Calculated properties

When BaCrHfO₆ [P1̄] is calculated with PET-MAD, harmonic, at constant volume, on a structure that the potential relaxed and DFT didn't, the harmonic heat capacity at 298 K by a learned potential is 169.2 J/(mol K).
We ran r2SCAN+U on EuCu3Mn4O12 [Im-3] and found that its energy above hull is 0.0 meV/atom, its states at Fermi level is 0.35 per eV per atom, its unenhanced Sommerfeld coefficient is 16.4 mJ/(mol K²) and its density is 6.52 g/cm³.